Computed values

According to HSE06 with spin–orbit coupling, 3R-tungsten disulphide has an intrinsic thermopower at 900 K of -115 μV K⁻¹.

According to HSE06 with spin–orbit coupling, BaSrZnP2 in Cmc21 has an intrinsic thermopower at 600 K of -329 μV K⁻¹ and an intrinsic thermopower at 900 K of -237 μV K⁻¹.

At the HSE06 with spin–orbit coupling level, carbon in R-3m shows an intrinsic thermopower at 300 K of -5 μV K⁻¹, an intrinsic thermopower at 600 K of -4 μV K⁻¹ and an intrinsic thermopower at 900 K of -2 μV K⁻¹.

According to HSE06 with spin–orbit coupling, YScN2 in R-3m has an intrinsic thermopower at 600 K of -312 μV K⁻¹ and an intrinsic thermopower at 900 K of -212 μV K⁻¹.

At the HSE06 with spin–orbit coupling level, ScInSe3 in Cmc21 shows an intrinsic thermopower at 600 K of -232 μV K⁻¹ and an intrinsic thermopower at 900 K of -231 μV K⁻¹.

According to r2SCAN with spin–orbit coupling, HfCoAs in Pnma (remark: The undoped crystal's own electrons and holes change the coefficient by 10 μV/K or more up to 10²¹ per cm³ at 300 K, up to 10²¹ at 600 K and up to 10²¹ at 900 K, and the second set's often at heavier doping and lower temperature too. Those values, of which some even have their sign reversed, hang on the overlap, and on giving electrons and holes the same relaxation time. r2SCAN can close a real gap. HSE06 gives these bands no gap) has an intrinsic thermopower at 300 K of -33 μV K⁻¹, an intrinsic thermopower at 600 K of -43 μV K⁻¹ and an intrinsic thermopower at 900 K of -44 μV K⁻¹.

At the HSE06 with spin–orbit coupling level, AgZnGaSe3 in Cm shows an intrinsic S(900 K) along the σ_max axis of -176 μV K⁻¹, an intrinsic Seebeck coefficient along the second most conductive axis at 900 K of -571 μV K⁻¹ and a zero-doping Seebeck coefficient at 900 K in the third most conductive principal direction of -648 μV K⁻¹.

At the r2SCAN with spin–orbit coupling level, KNaMoO2F4 in P4/nmm (remark: The holes are so heavy that they may hop rather than move in bands, which the calculation assumes) shows an intrinsic thermopower at 900 K of 309 μV K⁻¹.

At the r2SCAN with spin–orbit coupling level, theta-TaN in P-6m2 (remark: The undoped crystal's own electrons and holes change the coefficient by 10 μV/K or more up to 10¹⁹ per cm³ at 300 K, up to 10²⁰ at 600 K and up to 10²⁰ at 900 K, and the second set's often at heavier doping and lower temperature too. Those values hang on the overlap, and on giving electrons and holes the same relaxation time. r2SCAN can close a real gap. HSE06 gives these bands no gap) shows a S_a (undoped, 300 K) of 7 μV K⁻¹, a S_a (undoped, 600 K) of 29 μV K⁻¹, a S_a (undoped, 900 K) of 46 μV K⁻¹, an undoped c-axis Seebeck coefficient at 300 K of 36 μV K⁻¹, an undoped c-axis Seebeck coefficient at 600 K of 57 μV K⁻¹ and an undoped c-axis Seebeck coefficient at 900 K of 66 μV K⁻¹.

At the r2SCAN with spin–orbit coupling level, PdPtS2 in Pmmm (remark: The undoped crystal's own electrons and holes change the coefficient by 10 μV/K or more up to 10¹⁹ per cm³ at 300 K, up to 10²⁰ at 600 K and up to 10²⁰ at 900 K, and the second set's often at heavier doping and lower temperature too. Those values hang on the gap, and on giving electrons and holes the same relaxation time. r2SCAN usually makes a gap too narrow. HSE06 gives these bands a gap of 0.96 eV) shows a S_a (undoped, 300 K) of 258 μV K⁻¹, a S_a (undoped, 600 K) of 157 μV K⁻¹, a S_a (undoped, 900 K) of 105 μV K⁻¹, a Seebeck tensor component S_bb at 300 K without doping of 11 μV K⁻¹, a Seebeck tensor component S_bb at 600 K without doping of -44 μV K⁻¹ and a Seebeck tensor component S_bb at 900 K without doping of -56 μV K⁻¹.

According to HSE06 with spin–orbit coupling, CuAlZrS4 in Imma has an intrinsic thermopower at 600 K of -212 μV K⁻¹ and an intrinsic thermopower at 900 K of -125 μV K⁻¹.

At the HSE06 with spin–orbit coupling level, Zn4TeSe3 in R3m shows a S_a (undoped, 900 K) of -203 μV K⁻¹ and an undoped c-axis Seebeck coefficient at 900 K of -810 μV K⁻¹.

According to r2SCAN with spin–orbit coupling, AgInZrS4 in Imma (remark: The undoped crystal's own electrons and holes change the coefficient by 10 μV/K or more up to 10¹⁸ per cm³ at 900 K, and the second set's often at heavier doping and lower temperature too. Those values hang on the gap, and on giving electrons and holes the same relaxation time. r2SCAN usually makes a gap too narrow. HSE06 gives these bands a gap of 1.45 eV) has an intrinsic thermopower at 600 K of -251 μV K⁻¹ and an intrinsic thermopower at 900 K of -167 μV K⁻¹.

At the HSE06 with spin–orbit coupling level, In2AsP in I-42d shows a S_a (undoped, 600 K) of -553 μV K⁻¹, a S_a (undoped, 900 K) of -350 μV K⁻¹, an undoped c-axis Seebeck coefficient at 600 K of -551 μV K⁻¹ and an undoped c-axis Seebeck coefficient at 900 K of -349 μV K⁻¹.

At the r2SCAN with spin–orbit coupling level, KAgSe in P4/nmm (remark: The undoped crystal's own electrons and holes change the coefficient by 10 μV/K or more up to 10¹⁸ per cm³ at 900 K, and the second set's often at heavier doping and lower temperature too. Those values hang on the gap, and on giving electrons and holes the same relaxation time. r2SCAN usually makes a gap too narrow. HSE06 gives these bands a gap of 1.34 eV) shows an intrinsic thermopower at 600 K of -501 μV K⁻¹ and an intrinsic thermopower at 900 K of -337 μV K⁻¹.

According to r2SCAN with spin–orbit coupling, Ba2PdO3 in Immm (remark: The undoped crystal's own electrons and holes change the coefficient by 10 μV/K or more up to 10¹⁸ per cm³ at 300 K, up to 10²⁰ at 600 K and up to 10²⁰ at 900 K, and the second set's often at heavier doping and lower temperature too. Those values, of which some even have their sign reversed, hang on the gap, and on giving electrons and holes the same relaxation time. r2SCAN usually makes a gap too narrow. HSE06 gives these bands a gap of 1.70 eV) has an undoped c-axis Seebeck coefficient at 300 K of -620 μV K⁻¹, an undoped c-axis Seebeck coefficient at 600 K of -361 μV K⁻¹ and an undoped c-axis Seebeck coefficient at 900 K of -264 μV K⁻¹.

According to r2SCAN with spin–orbit coupling, Cu2GeO3 in Imm2 (remark: The undoped crystal's own electrons and holes change the coefficient by 10 μV/K or more up to 10²⁰ per cm³ at 300 K, up to 10²¹ at 600 K and up to 10²¹ at 900 K, and the second set's often at heavier doping and lower temperature too. Those values, of which some even have their sign reversed, hang on the gap, and on giving electrons and holes the same relaxation time. r2SCAN can close a real gap. HSE06 gives these bands a gap of 1.30 eV) has an undoped c-axis Seebeck coefficient at 300 K of -70 μV K⁻¹, an undoped c-axis Seebeck coefficient at 600 K of -82 μV K⁻¹ and an undoped c-axis Seebeck coefficient at 900 K of -94 μV K⁻¹.

According to r2SCAN with spin–orbit coupling, Al2BiSb in I-42d (remark: The undoped crystal's own electrons and holes change the coefficient by 10 μV/K or more up to 10¹⁸ per cm³ at 900 K, and the second set's often at heavier doping and lower temperature too. Those values hang on the gap, and on giving electrons and holes the same relaxation time. r2SCAN usually makes a gap too narrow. HSE06 gives these bands a gap of 0.86 eV) has a S_a (undoped, 600 K) of -332 μV K⁻¹, a S_a (undoped, 900 K) of -219 μV K⁻¹, an undoped c-axis Seebeck coefficient at 600 K of -295 μV K⁻¹ and an undoped c-axis Seebeck coefficient at 900 K of -172 μV K⁻¹.

At the HSE06 level, beta′-As2Te3 in P21/m shows an intrinsic S(300 K) along the σ_max axis of -409 μV K⁻¹, an intrinsic S(600 K) along the σ_max axis of -176 μV K⁻¹, an intrinsic S(900 K) along the σ_max axis of -78 μV K⁻¹, an intrinsic Seebeck coefficient along the second most conductive axis at 300 K of -775 μV K⁻¹, an intrinsic Seebeck coefficient along the second most conductive axis at 600 K of -394 μV K⁻¹ and an intrinsic Seebeck coefficient along the second most conductive axis at 900 K of -226 μV K⁻¹.

At the HSE06 with spin–orbit coupling level, LiMgAs in F-43m shows an intrinsic thermopower at 900 K of -461 μV K⁻¹.

At the HSE06 with spin–orbit coupling level, Cu2SiSeS2 in Imm2 shows an intrinsic thermopower at 600 K of -416 μV K⁻¹ and an intrinsic thermopower at 900 K of -326 μV K⁻¹.

According to HSE06 with spin–orbit coupling, HfZr2N4 in Cmcm has an intrinsic thermopower at 600 K of -164 μV K⁻¹ and an intrinsic thermopower at 900 K of -111 μV K⁻¹.

According to r2SCAN with spin–orbit coupling, chalcopyrite ZnGeSb2 (remark: The undoped crystal's own electrons and holes change the coefficient by 10 μV/K or more up to 10¹⁸ per cm³ at 300 K, up to 10¹⁹ at 600 K and up to 10²⁰ at 900 K, and the second set's often at heavier doping and lower temperature too. Those values, of which some even have their sign reversed, hang on the gap, and on giving electrons and holes the same relaxation time. r2SCAN usually makes a gap too narrow. HSE06 gives these bands a gap of 0.47 eV) has a S_a (undoped, 300 K) of -132 μV K⁻¹, a S_a (undoped, 600 K) of -110 μV K⁻¹, a S_a (undoped, 900 K) of -101 μV K⁻¹, an undoped c-axis Seebeck coefficient at 300 K of -116 μV K⁻¹, an undoped c-axis Seebeck coefficient at 600 K of -105 μV K⁻¹ and an undoped c-axis Seebeck coefficient at 900 K of -96 μV K⁻¹.

At the r2SCAN with spin–orbit coupling level, chalcopyrite zinc tin arsenide (remark: The undoped crystal's own electrons and holes change the coefficient by 10 μV/K or more up to 10¹⁸ per cm³ at 600 K and up to 10¹⁹ at 900 K, and the second set's often at heavier doping and lower temperature too. Those values, of which some even have their sign reversed, hang on the gap, and on giving electrons and holes the same relaxation time. r2SCAN usually makes a gap too narrow. HSE06 gives these bands a gap of 0.71 eV) shows an intrinsic thermopower at 300 K of -392 μV K⁻¹, an intrinsic thermopower at 600 K of -189 μV K⁻¹ and an intrinsic thermopower at 900 K of -131 μV K⁻¹.

At the HSE06 with spin–orbit coupling level, NaMgSb in P4/nmm shows a S_a (undoped, 900 K) of -72 μV K⁻¹ and an undoped c-axis Seebeck coefficient at 900 K of -608 μV K⁻¹.

At the HSE06 with spin–orbit coupling level, AgIn5Se4S4 in P-42m shows an intrinsic thermopower at 900 K of -439 μV K⁻¹.

According to r2SCAN with spin–orbit coupling, Ag2GeTeS2 in Imm2 (remark: The undoped crystal's own electrons and holes change the coefficient by 10 μV/K or more up to 10¹⁸ per cm³ at 600 K and up to 10¹⁹ at 900 K, and the second set's often at heavier doping and lower temperature too. Those values, of which some even have their sign reversed, hang on the gap, and on giving electrons and holes the same relaxation time. r2SCAN usually makes a gap too narrow. HSE06 gives these bands a gap of 0.97 eV) has an undoped c-axis Seebeck coefficient at 300 K of -420 μV K⁻¹, an undoped c-axis Seebeck coefficient at 600 K of -169 μV K⁻¹ and an undoped c-axis Seebeck coefficient at 900 K of -53 μV K⁻¹.

According to r2SCAN with spin–orbit coupling, anticotunnite magnesium silicide (remark: The undoped crystal's own electrons and holes change the coefficient by 10 μV/K or more up to 10²¹ per cm³ at 300 K, up to 10²¹ at 600 K and up to 10²¹ at 900 K, and the second set's often at heavier doping and lower temperature too. Those values hang on the overlap, and on giving electrons and holes the same relaxation time. r2SCAN can close a real gap) has an undoped c-axis Seebeck coefficient at 300 K of 5 μV K⁻¹, an undoped c-axis Seebeck coefficient at 600 K of 1 μV K⁻¹ and an undoped c-axis Seebeck coefficient at 900 K of -4 μV K⁻¹.

At the r2SCAN with spin–orbit coupling level, HfGeTe4 in Cmc21 (remark: The undoped crystal's own electrons and holes change the coefficient by 10 μV/K or more up to 10¹⁸ per cm³ at 600 K and up to 10¹⁹ at 900 K, and the second set's often at heavier doping and lower temperature too. Those values hang on the gap, and on giving electrons and holes the same relaxation time. r2SCAN usually makes a gap too narrow. HSE06 gives these bands a gap of 0.64 eV) shows an intrinsic thermopower at 600 K of -18 μV K⁻¹.

At the HSE06 with spin–orbit coupling level, BaLaAgTe2S in Cmcm shows a S_a (undoped, 900 K) of -69 μV K⁻¹, a Seebeck tensor component S_bb at 900 K without doping of 81 μV K⁻¹ and an undoped c-axis Seebeck coefficient at 900 K of -668 μV K⁻¹.

According to r2SCAN with spin–orbit coupling, MoSeS in P-6m2 (remark: The undoped crystal's own electrons and holes change the coefficient by 10 μV/K or more up to 10¹⁸ per cm³ at 600 K and up to 10¹⁹ at 900 K, and the second set's often at heavier doping and lower temperature too. Those values hang on the gap, and on giving electrons and holes the same relaxation time. r2SCAN usually makes a gap too narrow. HSE06 gives these bands a gap of 0.97 eV) has a S_a (undoped, 600 K) of -185 μV K⁻¹, a S_a (undoped, 900 K) of -118 μV K⁻¹, an undoped c-axis Seebeck coefficient at 600 K of 702 μV K⁻¹ and an undoped c-axis Seebeck coefficient at 900 K of 486 μV K⁻¹.